Task: estimate the r²SCAN result for GdAg2O4 (C2/c).
Answer: Bader volume averaged over Ag sites 14.3 Å³, Bader volume averaged over Gd sites 14.0 Å³ and Bader volume averaged over O sites 11.9 Å³

Task: estimate the r²SCAN result for La2RhCu3Sb4 (P-4m2).
Answer: Bader volume averaged over La sites 23.3 Å³, Bader volume averaged over Rh sites 21.1 Å³, Bader volume averaged over Cu sites 15.5 Å³ and Bader volume averaged over Sb sites 26.2 Å³

Task: estimate the r2SCAN+rVV10 result for C10H8Cl4CuN2 (P-1).
Answer: Bader volume averaged over N sites 11.9 Å³, Bader volume averaged over H sites 6.1 Å³, Bader volume averaged over Cu sites 11.2 Å³, Bader volume averaged over C sites 10.2 Å³ and Bader volume averaged over Cl sites 30.2 Å³

Q: What does r2SCAN+rVV10 give for C2H3N5O2 (P212121)?
A: The Bader volume averaged over C sites is 7.9 Å³, the Bader volume averaged over H sites is 3.5 Å³, the Bader volume averaged over O sites is 15.2 Å³ and the Bader volume averaged over N sites is 10.8 Å³.

Q: What does r²SCAN give for CaZrZn17 (R3m)?
A: The Bader volume averaged over Ca sites is 13.5 Å³, the Bader volume averaged over Zr sites is 17.1 Å³ and the Bader volume averaged over Zn sites is 15.2 Å³.

Q: What does r²SCAN give for NbVIr2 (P4/mmm)?
A: The Bader volume averaged over Nb sites is 13.0 Å³, the Bader volume averaged over V sites is 8.7 Å³ and the Bader volume averaged over Ir sites is 18.7 Å³.

Q: What does r2SCAN+rVV10 give for KAgSn2Br6 (P1)?
A: The Bader volume averaged over K sites is 22.0 Å³, the Bader volume averaged over Ag sites is 21.5 Å³, the Bader volume averaged over Sn sites is 26.1 Å³ and the Bader volume averaged over Br sites is 36.6 Å³.

Task: estimate the r2SCAN+rVV10 result for ordered Hg0.5Cd0.5S (R-3m).
Answer: Bader volume averaged over Hg sites 32.5 Å³, Bader volume averaged over Cd sites 16.9 Å³ and Bader volume averaged over S sites 27.2 Å³

Q: What does r²SCAN give for La2Ir4CuSi3 (P-4m2)?
A: The Bader volume averaged over La sites is 19.3 Å³, the Bader volume averaged over Ir sites is 22.5 Å³, the Bader volume averaged over Cu sites is 12.2 Å³ and the Bader volume averaged over Si sites is 11.7 Å³.

Task: estimate the r²SCAN result for Sc8FeGa3 (P63mc).
Answer: Bader volume averaged over Sc sites 13.4 Å³, Bader volume averaged over Fe sites 32.4 Å³ and Bader volume averaged over Ga sites 34.1 Å³

Q: What does r2SCAN+rVV10 give for V2Se9 (C2/c)?
A: The Bader volume averaged over V sites is 9.5 Å³ and the Bader volume averaged over Se sites is 27.8 Å³.

Q: What does r²SCAN give for Pd3Sn2As (Cmc21)?
A: The Bader volume averaged over Pd sites is 18.4 Å³, the Bader volume averaged over Sn sites is 20.4 Å³ and the Bader volume averaged over As sites is 17.7 Å³.

Task: estimate the r²SCAN result for NiIr3Sb8 (P2/m).
Answer: Bader volume averaged over Ni sites 14.3 Å³, Bader volume averaged over Ir sites 22.1 Å³ and Bader volume averaged over Sb sites 23.5 Å³

Q: What does r²SCAN give for Y4SnGeN2 (P-6m2)?
A: The Bader volume averaged over Y sites is 15.3 Å³, the Bader volume averaged over Sn sites is 35.1 Å³, the Bader volume averaged over Ge sites is 30.4 Å³ and the Bader volume averaged over N sites is 16.7 Å³.

Task: estimate the r²SCAN result for U2PH2Se (P-3m1).
Answer: Bader volume averaged over U sites 19.5 Å³, Bader volume averaged over P sites 23.3 Å³, Bader volume averaged over H sites 6.4 Å³ and Bader volume averaged over Se sites 25.6 Å³

Task: estimate the r2SCAN+rVV10 result for C10H14Cl2MnN2O2 (P-1).
Answer: Bader volume averaged over N sites 13.3 Å³, Bader volume averaged over H sites 4.9 Å³, Bader volume averaged over Mn sites 10.6 Å³, Bader volume averaged over C sites 10.3 Å³, Bader volume averaged over O sites 17.7 Å³ and Bader volume averaged over Cl sites 32.2 Å³